First-principles data

r²SCAN run on indium(III) antimonide (Cmcm, orthorhombic), +2% biaxial strain in the (100) plane, other dimensions held finished: mean distance to the nearest neighbour = 2.981 Å, shortest distance from In to its first shell of neighbours = 3.037 Å, longest distance from In to its first shell of neighbours = 4.063 Å
r2SCAN+D3(BJ) run on tantalum(V) oxide (Cmmm, orthorhombic), +1.5% shear strain between [001] and [100] finished: lowest optical phonon at the zone centre (negative if imaginary) = -29.99 cm⁻¹, mean electronic relative permittivity = 4.880, long-wavelength refractive index (mean over directions) = 2.209 [experimental value: unstrained Ta2O5 (phase not stated): electronic permittivity 4.8, refractive index 2.24 (single crystal, at 514.5 nm)]
r2SCAN+rVV10 run on C8H16N4S2 (C2/c, monoclinic) finished: nearest neighbours (H–N) = 1.02 Å, nearest neighbours (C–H) = 1.09 Å, nearest neighbours (C–N) = 1.31 Å, nearest neighbours (C–S) = 1.67 Å
r²SCAN run on Ba2ZnGe2 (C2/m) finished: colour CIELAB (L*) = 71, colour CIELAB (a*) = 1, colour CIELAB (b*) = -3, colour CIELAB (C*) = 3
r2SCAN+rVV10 run on C26H16N8O2 (P-1) finished: bulk over shear modulus = 2.43, longitudinal sound speed = 3.85 km/s, transverse sound speed = 1.98 km/s, mean sound speed = 2.22 km/s, Debye temperature = 307 K, minimum lattice thermal conductivity = 0.94 W/(m K)
r2SCAN+rVV10 run on Sr3LaTe4 (Cmmm) finished: mean Bader charge (Sr) = 1.44 e, mean Bader charge (La) = 1.62 e, mean Bader charge (Te) = -1.49 e
MACE-MPA-0 (machine-learned potential) run on Ba2 Na1 O3 (Immm, orthorhombic) finished: lowest optical phonon at the zone centre (negative if imaginary) = 63.44 cm⁻¹
HSE06 run on O6 Sr2 V1 W1 (Fm-3m, cubic) (remark: not the ground state; doubtful) finished: calculated band gap = 0.8 eV
r²SCAN run on Li2MgH4 (I4/mmm) finished: lowest optical phonon at the zone centre (negative if imaginary) = -317.2 cm⁻¹, mean electronic relative permittivity = 3.382, long-wavelength refractive index (mean over directions) = 1.839, birefringence (extraordinary less ordinary index) = -0.105
r²SCAN run on B2 Co1 Ru1 Y1 (I-4m2, tetragonal), Ru-99 Moessbauer spectrometry finished: isomer shift against Ru metal (Ru) = 0.08 mm/s, quadrupole coupling (Ru) = 1.03 mm/s, field gradient Vzz (Ru) = 13.3 ×10²¹ V/m², field gradient's asymmetry (Ru) = 0.00
PBEsol+DMFT run on Al1 C2 Cr1 Ti4 (P-6m2, hexagonal) finished: calculated band gap = 0.0 eV
r²SCAN run on K2YO6I (Fm-3m), +3% biaxial strain in the (001) plane finished: calculated band gap = 2.7 eV
r2SCAN with spin–orbit coupling run on Cu1 Mn1 Se2 (P-4m2, tetragonal) finished: magnetic anisotropy constant = -0.37 MJ/m³, magnetic anisotropy energy = -0.21 meV per magnetic atom, spin magnetisation = 0.52 T
r2SCAN+rVV10 run on ordered AlSb0.5As0.5 (P-4m2, tetragonal), at 300 K finished: cubic forces at classical thermal displacements percent of harmonic = 17, four phonon percent of heat carrying phonons scattering = 17, tunnelling percent of conductivity = 0.00
PBEsol run on Ba2 Ir3 Pt1 (R-3m, rhombohedral) finished: volume = 20 Å³ per atom
r²SCAN run on titanium diarsenide (I4/mcm, tetragonal) finished: electrons per atom (filled shells, Ti 3d) = 2.9, band centre from the Fermi level (filled shells, Ti 3d) = -2.14 eV, electrons per atom (filled shells, As 4s) = 1.7, band centre from the Fermi level (filled shells, As 4s) = -11.07 eV, electrons per atom (filled shells, As 4p) = 3.6, band centre from the Fermi level (filled shells, As 4p) = -3.34 eV
r2SCAN+rVV10 run on C30H18N10PtS6 (P-1, triclinic) finished: energy above hull = 255 meV/atom, cohesive energy = 5.24 eV/atom, density = 1.98 g/cm³, formation energy with spin-orbit coupling = 0.081 eV/atom
r²SCAN run on Ta5W3N6 (C2/m) finished: energy of formation = -0.7 eV per atom
r²SCAN run on trirutile zinc tantalate finished: Frohlich mass (hole) = 2.0 m_e, Frohlich mass (electron) = 2.6 m_e
r²SCAN run on Ag2 O4 Sb1 (P4122, tetragonal) finished: electron density of states mass = 7.8 m_e, effective density of conduction states at 300 K = 5.5e+20 per cm³, distance to the next conduction band of its spin = 0.00 eV, hole mass = 2.7 m_e, hole density of states mass = 3.5 m_e, effective density of valence states at 300 K = 1.7e+20 per cm³
r²SCAN run on Si3 Sn1 Sr2 Zn4 (P-4m2, tetragonal) finished: absorption of a small sphere in water (400 to 700 nm) = 9.7 μm²/μm³, absorption of a small sphere in water (700 to 1350 nm) = 7.0 μm²/μm³
r²SCAN run on As4 Fe2 Hf2 Pd2 Zr1 (Pm, monoclinic) finished: states at Fermi level with spin-orbit coupling = 0.18 per eV per atom
PBEsol run on C2 Cd1 Fe1 O6 (R-3, rhombohedral) finished: largest spin moment on one atom = 3.485 μB
r2SCAN+rVV10 run on CuTiSbS4 (C2/m) finished: density = 3.58 g/cm³, energy above competing phases = 111 meV/atom, cohesive energy = 4.19 eV/atom
r2SCAN+rVV10 run on C7H8MnN4O3 (P-1, triclinic) finished: bulk over shear modulus = 2.04, longitudinal sound speed = 5.01 km/s, transverse sound speed = 2.73 km/s, mean sound speed = 3.04 km/s, Debye temperature = 431 K, minimum lattice thermal conductivity = 1.3 W/(m K)
r²SCAN run on La2Sc2O (P4/mmm) finished: shear modulus = 45.8 GPa, Young's modulus = 110 GPa, Poisson ratio = 0.20, density = 5.27 g/cm³, hydrostatic bulk modulus = 57.7 GPa, universal anisotropy index = 0.35
PBEsol+DMFT run on Mn4 P2 Sc1 (P42/mnm, tetragonal) finished: largest lasting moment of a d shell in the paramagnet = 0.503 μB, largest instantaneous moment of a d shell = 2.035 μB, mass enhancement of the quasiparticles = 1.604
r2SCAN and r2SCAN+rVV10 run on CsLaCdTe3 (Cmcm) finished: highest polar longitudinal frequency = 167 cm-1
r²SCAN run on Si3 Y4(110) (I-43d, cubic), terminated by Si over YSi finished: work function = 4.1 eV
r²SCAN run on BaCrHfO6 (P21/m) finished: energy of formation = -2.8 eV per atom
r²SCAN run on As1 Cd1 Ga1 S1 (R3m, rhombohedral) finished: electron density of states mass = 0.080 m_e, effective density of conduction states at 300 K = 5.6e+17 per cm³, distance to the next conduction band = 1.09 eV, hole mass = 0.43 m_e, hole density of states mass = 1.0 m_e, effective density of valence states at 300 K = 2.6e+19 per cm³
r²SCAN run on As3 Ga1 O9 (Cc, monoclinic) (remark: signs depend on the cell's orientation) finished: piezoelectric stress coefficient (e31) = 0.01 C/m², piezoelectric stress coefficient (e32) = -0.16 C/m², piezoelectric stress coefficient (e33) = 0.06 C/m², piezoelectric stress coefficient (e35) = 0.11 C/m²